Simulation summary

When Li2GeS3 in C2/m is calculated with r2SCAN, the unit cell volume (Z = 4) is 397.7 Å³.

When Li3MgAg4 intermetallic in #229 is calculated with PET-OMat-S (machine-learned potential), the unit cell volume (Z = 2) is 269.8 Å³.

We ran r2SCAN on zirconium telluride (ZrTe) in #225 and found that its unit cell volume is 202.3 Å³ and its number of atoms in the cell is 8.

When chromium oxide (CrO2) in #141 is calculated with r2SCAN+U, the unit cell volume is 125.4 Å³ and the number of atoms in the cell is 12.

We ran r2SCAN on Pd6Ag7Hg intermetallic in #5 and found that its unit cell volume (Z = 2) is 460.4 Å³.

We ran r2SCAN on cobalt niobium telluride (CoNbTe2) in #53 and found that its unit cell volume is 381.0 Å³, its number of atoms in the cell is 16 and its volume per atom is 23.81 Å³.

When NpHBr2 in P63/mmc is calculated with r2SCAN+rVV10, the unit cell volume (Z = 2) is 189.8 Å³.

When zirconium tantalum silicide (ZrTaSi2) in #47 is calculated with MACE-MPA-0 (machine-learned potential), the unit cell volume is 67.34 Å³ and the number of atoms in the cell is 4.

We ran PBEsol on ordered Sn0.5Ge0.5O2 in #65 and found that its unit cell volume is 129.4 Å³ and its number of atoms in the cell is 12.

We ran r2SCAN on calcium tin telluride (Ca2SnTe3) in #164 and found that its unit cell volume is 196.6 Å³ and its number of formula units Z is 1.

When Nb6NiPt intermetallic in #200 is calculated with PET-OMat-S (machine-learned potential), the unit cell volume (Z = 1) is 136.7 Å³.

When MgMo2O5 in Cmcm is calculated with r2SCAN+U, the unit cell volume (32 atoms) is 402.6 Å³ and the volume per atom is 12.58 Å³.

When Hg5Se4Te in #160 is calculated with Stillinger-Weber (force field), the unit cell volume (hexagonal axes) is 875.8 Å³ and the number of formula units Z is 3.

We ran HSE06 on yttrium germanide (YGe3) in #139 and found that its unit cell volume (32 atoms) is 639.6 Å³ and its volume per atom is 19.99 Å³.

We ran r2SCAN on yttrium silicide (YSi5) in #71 and found that its unit cell volume is 208.0 Å³ and its number of atoms in the cell is 12.

When lutetium niobium oxide (LuNbO4) in #115 is calculated with r2SCAN, the unit cell volume (Z = 1) is 67.29 Å³.